First-principles data

formula, space group, case, functional, remark, result, lab value
C2SSbTi4, #187, -, DFT-r2SCAN, -, reflectance (450 nm) 38 %; reflectance (550 nm) 52 %; reflectance (633 nm) 56 %; reflectance (650 nm) 56 %, -
NaAc(TeO3)2, C2/c, -, DFT-r2SCAN, -, nearest neighbours (Te–O) 1.87 Å; nearest neighbours (Na–O) 2.29 Å; nearest neighbours (Ac–O) 2.62 Å, -
PtIn2 (111)/AlN (10-10) interface, -, -, r2SCAN+rVV10 with HSE06 band edges, this method failed a lab check: a barrier's change between two metals on one substrate, electron barrier 2.87 eV; hole barrier 2.77 eV, -
C2H10GaN, C2/c, -, r2SCAN with spin–orbit coupling, -, valence spin splitting 0.00 meV; valence spin splitting coefficient α 0.00 eV Å; conduction spin splitting 0.00 meV; conduction spin splitting coefficient α 0.00 eV Å, -
C5H5N3O, P-1, at 6 GPa, MACE-MPA-0+D3(BJ) (machine-learned potential), -, lowest optical phonon at the zone centre (negative if imaginary) 65.45 cm⁻¹, -
Bi2F11Zn, #72, -, DFT-r2SCAN, -, volume 15 Å³ per atom, -
Ca3LaO6Rh, #167, evaluated at temperature T = 300 K, DFT-r2SCAN, -, lattice thermal conductivity 2.1 W/(m K); isotopically pure lattice thermal conductivity 2.1 W/(m K); lattice thermal conductivity in 100 nm grains 1.9 W/(m K); lattice thermal diffusivity 0.79 mm²/s; isochoric heat capacity 2.61 MJ/(m³ K); heat capacity weighted anharmonic linewidth percent of frequency 3.9, -
Y2NCl3, Pbcn, -, DFT-r2SCAN, -, rms displacement along one axis at 0 K (Y) 0.039 Å; rms displacement along one axis at 0 K (N) 0.055 Å; rms displacement along one axis at 0 K (Cl) 0.060 Å, -
Sr2ZnP2, Cmc21, electrons, r2SCAN with spin–orbit coupling, -, Seebeck coefficient at 900 K (doping 1e+18 per cm³) -595 μV/K; Seebeck coefficient at 900 K (doping 1e+19 per cm³) -400 μV/K; Seebeck coefficient at 900 K (doping 1e+20 per cm³) -215 μV/K; Seebeck coefficient at 900 K (doping 1e+21 per cm³) -89 μV/K, -
C3In2N3Zr8, #164, -, DFT-r2SCAN, -, reflectance (450 nm) 48 %; reflectance (550 nm) 55 %; reflectance (633 nm) 55 %; reflectance (650 nm) 56 %, -
BiOI/SnSe2 heterobilayer, -, -, HSE06 with r2SCAN's spin-orbit shift, -, calculated lower sheet's gap 1.452 eV; calculated upper sheet's gap 2.015 eV, -
SSb, #164, -, optPBE-vdW, -, lowest optical phonon at the zone centre (negative if imaginary) 15.67 cm⁻¹, -
Cr3Ga4, C2/m, -, DFT-r2SCAN, -, elastic constant (C44) 70.8 GPa; elastic constant (C55) 64.4 GPa; elastic constant (C66) 55.7 GPa; elastic constant (C15) 7.2 GPa; elastic constant (C25) 4.5 GPa; elastic constant (C35) 1.8 GPa, -
Co6IrPt, #187, -, DFT-r2SCAN, -, formation energy 0.0 eV per atom, -
Cu4RhW, #216, -, PET-OMAD-S (machine-learned potential), -, formation energy 0.1 eV per atom, -
C7H5IO2, #4, at 3 gigapascals, r2SCAN+D3(BJ), -, lowest optical phonon at the zone centre (negative if imaginary) 38.55 cm⁻¹, -
Pb3MgNb2O9, Cm, -, DFT-r2SCAN, -, formation energy -2.3 eV per atom, -
Y3Ni4Ge2Si2, Immm, -, DFT-r2SCAN, -, nearest neighbours (Ni–Si) 2.41 Å; nearest neighbours (Ge–Ge) 2.57 Å; nearest neighbours (Y–Ni) 2.83 Å; nearest neighbours (Y–Ge) 2.85 Å, -
Ge2Mn2Tb, #139, -, DFT-r2SCAN, 4f moments left out, largest atomic moment 3.53 μB; magnetisation 0.00 T; size of the spin polarisation at Fermi level 0.00 %; lead of parallel spins over the best other order -59 meV per magnetic atom, ordered moment 8 μB (for Tb)
Fe3Ir8, #12, -, r2SCAN+rVV10, -, shear modulus 170 GPa; Young's modulus 431 GPa, -
CaPb3I2Br6, C2/m, -, r2SCAN+rVV10, -, energy above hull 47 meV/atom; cohesive energy 3.18 eV/atom; density 5.17 g/cm³; formation energy with spin-orbit coupling -1.170 eV/atom, -
Pt3Ru2, #166, -, DFT-r2SCAN, -, mean interband ε2 from 800 to 2500 nm 89, -
O2ScZn, #156, -, DFT-r2SCAN, -, volume 12 Å³ per atom, -
BaCoMnO5Y, #6, "(010)-oriented surface, CoMnO3 termination above BaYO2 and, on the other side, BaYO2 termination above CoMnO3", DFT-r2SCAN, -, mean surface energy 1.24 J/m²; mean tensile surface stress averaged over directions 2.6 N/m, -